First-principles data

zinc oxide, positive charge carriers (holes); r2SCAN+SOC (remark: The undoped crystal's own electrons and holes change the coefficient by 10 μV/K or more up to 10¹⁸ per cm³ at 900 K, and the second set's often at heavier doping and lower temperature too. Those values hang on the gap, and on giving electrons and holes the same relaxation time. r2SCAN usually makes a gap too narrow. HSE06 gives these bands a gap of 2.52 eV); Seebeck coefficient at 600 K (doping 1e+18 per cm³): 739 μV/K; Seebeck coefficient at 600 K (doping 1e+19 per cm³): 541 μV/K; Seebeck coefficient at 600 K (doping 1e+20 per cm³): 346 μV/K; Seebeck coefficient at 600 K (doping 1e+21 per cm³): 169 μV/K
paraelectric SbSI (Pnma), holes; HSE06+SOC; Seebeck coefficient at 600 K (doping 1e+18 per cm³): 709 μV/K; Seebeck coefficient at 600 K (doping 1e+19 per cm³): 510 μV/K; Seebeck coefficient at 600 K (doping 1e+20 per cm³): 315 μV/K; Seebeck coefficient at 600 K (doping 1e+21 per cm³): 142 μV/K
rock-salt calcium selenide (No. 225), electrons as charge carriers; r2SCAN+SOC; Seebeck coefficient at 600 K (doping 1e+18 per cm³): -586 μV/K; Seebeck coefficient at 600 K (doping 1e+19 per cm³): -388 μV/K; Seebeck coefficient at 600 K (doping 1e+20 per cm³): -199 μV/K; Seebeck coefficient at 600 K (doping 1e+21 per cm³): -62 μV/K
zuktamrurite (iron diphosphide), electrons as charge carriers; r2SCAN+SOC (remark: The undoped crystal's own electrons and holes change the coefficient by 10 μV/K or more up to 10¹⁸ per cm³ at 600 K and up to 10²⁰ at 900 K, and the second set's often at heavier doping and lower temperature too. Those values hang on the gap, and on giving electrons and holes the same relaxation time. r2SCAN usually makes a gap too narrow. HSE06 gives these bands a gap of 1.54 eV); Seebeck coefficient at 600 K (doping 1e+18 per cm³): -443 μV/K; Seebeck coefficient at 600 K (doping 1e+19 per cm³): -485 μV/K; Seebeck coefficient at 600 K (doping 1e+20 per cm³): -296 μV/K; Seebeck coefficient at 600 K (doping 1e+21 per cm³): -128 μV/K
Cs₂LiVS₄ (No. 70), positive charge carriers (holes); r2SCAN+SOC; Seebeck coefficient at 600 K (doping 1e+18 per cm³): 725 μV/K; Seebeck coefficient at 600 K (doping 1e+19 per cm³): 526 μV/K; Seebeck coefficient at 600 K (doping 1e+20 per cm³): 329 μV/K; Seebeck coefficient at 600 K (doping 1e+21 per cm³): 142 μV/K
SrZnBi₂ (No. 139), positive charge carriers (holes); r2SCAN+SOC (remark: The undoped crystal's own electrons and holes change the coefficient by 10 μV/K or more up to 10²⁰ per cm³ at 300 K, up to 10²¹ at 600 K and up to 10²¹ at 900 K, and the second set's often at heavier doping and lower temperature too. Those values, of which some even have their sign reversed, hang on the overlap, and on giving electrons and holes the same relaxation time. r2SCAN can close a real gap. HSE06 gives these bands no gap); Seebeck coefficient at 600 K (doping 1e+18 per cm³): -46 μV/K; Seebeck coefficient at 600 K (doping 1e+19 per cm³): -45 μV/K; Seebeck coefficient at 600 K (doping 1e+20 per cm³): -32 μV/K; Seebeck coefficient at 600 K (doping 1e+21 per cm³): 36 μV/K
calcite-type InBO3 (R-3c), electrons; r2SCAN+SOC; Seebeck coefficient at 600 K (doping 1e+18 per cm³): -483 μV/K; Seebeck coefficient at 600 K (doping 1e+19 per cm³): -288 μV/K; Seebeck coefficient at 600 K (doping 1e+20 per cm³): -116 μV/K
Ag2CdSnSeS3 (Cm), holes; HSE06+SOC; Seebeck coefficient at 600 K (doping 1e+18 per cm³): 638 μV/K; Seebeck coefficient at 600 K (doping 1e+19 per cm³): 441 μV/K; Seebeck coefficient at 600 K (doping 1e+20 per cm³): 259 μV/K; Seebeck coefficient at 600 K (doping 1e+21 per cm³): 127 μV/K
B1 calcium telluride, electrons as charge carriers; HSE06+SOC; Seebeck coefficient at 600 K (doping 1e+18 per cm³): -568 μV/K; Seebeck coefficient at 600 K (doping 1e+19 per cm³): -371 μV/K; Seebeck coefficient at 600 K (doping 1e+20 per cm³): -184 μV/K; Seebeck coefficient at 600 K (doping 1e+21 per cm³): -55 μV/K
magnesium tetraphosphide (No. 14), electrons as charge carriers; HSE06+SOC; Seebeck coefficient at 600 K (doping 1e+18 per cm³): -566 μV/K; Seebeck coefficient at 600 K (doping 1e+19 per cm³): -369 μV/K; Seebeck coefficient at 600 K (doping 1e+20 per cm³): -183 μV/K; Seebeck coefficient at 600 K (doping 1e+21 per cm³): -45 μV/K
AsSeS (No. 12), electrons as charge carriers; r2SCAN+SOC (remark: The undoped crystal's own electrons and holes change the coefficient by 10 μV/K or more up to 10¹⁹ per cm³ at 600 K and up to 10²⁰ at 900 K, and the second set's often at heavier doping and lower temperature too. Those values hang on the gap, and on giving electrons and holes the same relaxation time. r2SCAN usually makes a gap too narrow. HSE06 gives these bands a gap of 0.69 eV); Seebeck coefficient at 600 K (doping 1e+18 per cm³): -72 μV/K; Seebeck coefficient at 600 K (doping 1e+19 per cm³): -257 μV/K; Seebeck coefficient at 600 K (doping 1e+20 per cm³): -148 μV/K; Seebeck coefficient at 600 K (doping 1e+21 per cm³): -54 μV/K
ZrSe2 (P63mc), holes; HSE06+SOC; Seebeck coefficient at 600 K (doping 1e+18 per cm³): 563 μV/K; Seebeck coefficient at 600 K (doping 1e+19 per cm³): 368 μV/K; Seebeck coefficient at 600 K (doping 1e+20 per cm³): 188 μV/K; Seebeck coefficient at 600 K (doping 1e+21 per cm³): 55 μV/K
ScGaAl2O6 (C2/c), electrons; HSE06+SOC; Seebeck coefficient at 600 K (doping 1e+18 per cm³): -475 μV/K; Seebeck coefficient at 600 K (doping 1e+19 per cm³): -281 μV/K; Seebeck coefficient at 600 K (doping 1e+20 per cm³): -117 μV/K; Seebeck coefficient at 600 K (doping 1e+21 per cm³): -56 μV/K
K(HF)(H2PO4) (P21/c), electrons; HSE06+SOC; Seebeck coefficient at 600 K (doping 1e+18 per cm³): -500 μV/K; Seebeck coefficient at 600 K (doping 1e+19 per cm³): -304 μV/K; Seebeck coefficient at 600 K (doping 1e+20 per cm³): -131 μV/K
zinc citrate dihydrate (No. 2), positive charge carriers (holes); HSE06+SOC (remark: The holes are so heavy that they may hop rather than move in bands, which the calculation assumes); Seebeck coefficient at 600 K (doping 1e+18 per cm³): 735 μV/K; Seebeck coefficient at 600 K (doping 1e+19 per cm³): 537 μV/K; Seebeck coefficient at 600 K (doping 1e+20 per cm³): 337 μV/K; Seebeck coefficient at 600 K (doping 1e+21 per cm³): 122 μV/K
YAg₂SbS₄ (No. 10), electrons as charge carriers; r2SCAN+SOC (remark: The undoped crystal's own electrons and holes change the coefficient by 10 μV/K or more up to 10¹⁸ per cm³ at 600 K and up to 10¹⁹ at 900 K, and the second set's often at heavier doping and lower temperature too. Those values hang on the gap, and on giving electrons and holes the same relaxation time. r2SCAN usually makes a gap too narrow. HSE06 gives these bands a gap of 0.79 eV); Seebeck coefficient at 600 K (doping 1e+18 per cm³): -441 μV/K; Seebeck coefficient at 600 K (doping 1e+19 per cm³): -331 μV/K; Seebeck coefficient at 600 K (doping 1e+20 per cm³): -172 μV/K; Seebeck coefficient at 600 K (doping 1e+21 per cm³): -72 μV/K
La₂PtO₄ (No. 64), electrons as charge carriers; r2SCAN+SOC (remark: The undoped crystal's own electrons and holes change the coefficient by 10 μV/K or more up to 10¹⁸ per cm³ at 600 K and up to 10¹⁹ at 900 K, and the second set's often at heavier doping and lower temperature too. Those values hang on the gap, and on giving electrons and holes the same relaxation time. r2SCAN usually makes a gap too narrow. HSE06 gives these bands a gap of 1.76 eV); Seebeck coefficient at 600 K (doping 1e+18 per cm³): -524 μV/K; Seebeck coefficient at 600 K (doping 1e+19 per cm³): -509 μV/K; Seebeck coefficient at 600 K (doping 1e+20 per cm³): -312 μV/K; Seebeck coefficient at 600 K (doping 1e+21 per cm³): -103 μV/K
Pb₂(BO₃)Br (No. 150), positive charge carriers (holes); r2SCAN+SOC; Seebeck coefficient at 600 K (doping 1e+18 per cm³): 746 μV/K; Seebeck coefficient at 600 K (doping 1e+19 per cm³): 548 μV/K; Seebeck coefficient at 600 K (doping 1e+20 per cm³): 352 μV/K; Seebeck coefficient at 600 K (doping 1e+21 per cm³): 167 μV/K
cesium zirconium chloride (No. 225), electrons as charge carriers; r2SCAN+SOC; Seebeck coefficient at 600 K (doping 1e+18 per cm³): -791 μV/K; Seebeck coefficient at 600 K (doping 1e+19 per cm³): -593 μV/K; Seebeck coefficient at 600 K (doping 1e+20 per cm³): -394 μV/K; Seebeck coefficient at 600 K (doping 1e+21 per cm³): -195 μV/K
AgAs₂ (No. 14), electrons as charge carriers; r2SCAN+SOC (remark: The undoped crystal's own electrons and holes change the coefficient by 10 μV/K or more up to 10¹⁸ per cm³ at 600 K and up to 10¹⁹ at 900 K, and the second set's often at heavier doping and lower temperature too. Those values hang on the gap, and on giving electrons and holes the same relaxation time. r2SCAN usually makes a gap too narrow. HSE06 gives these bands a gap of 0.95 eV); Seebeck coefficient at 600 K (doping 1e+18 per cm³): -550 μV/K; Seebeck coefficient at 600 K (doping 1e+19 per cm³): -399 μV/K; Seebeck coefficient at 600 K (doping 1e+20 per cm³): -222 μV/K; Seebeck coefficient at 600 K (doping 1e+21 per cm³): -84 μV/K
Ag2HgSnSe4 (Pmn21), electrons; HSE06+SOC; Seebeck coefficient at 600 K (doping 1e+18 per cm³): -246 μV/K; Seebeck coefficient at 600 K (doping 1e+19 per cm³): -107 μV/K
CdZnSe₂ (No. 31), electrons as charge carriers; r2SCAN+SOC; Seebeck coefficient at 600 K (doping 1e+18 per cm³): -312 μV/K; Seebeck coefficient at 600 K (doping 1e+19 per cm³): -138 μV/K; Seebeck coefficient at 600 K (doping 1e+20 per cm³): -42 μV/K
6H-cadmium iodide (No. 164), electrons as charge carriers; r2SCAN+SOC; Seebeck coefficient at 600 K (doping 1e+18 per cm³): -608 μV/K; Seebeck coefficient at 600 K (doping 1e+19 per cm³): -411 μV/K; Seebeck coefficient at 600 K (doping 1e+20 per cm³): -218 μV/K; Seebeck coefficient at 600 K (doping 1e+21 per cm³): -72 μV/K
CaIn2O4 (Cmcm), electrons; r2SCAN+SOC; Seebeck coefficient at 600 K (doping 1e+18 per cm³): -414 μV/K; Seebeck coefficient at 600 K (doping 1e+19 per cm³): -223 μV/K; Seebeck coefficient at 600 K (doping 1e+20 per cm³): -76 μV/K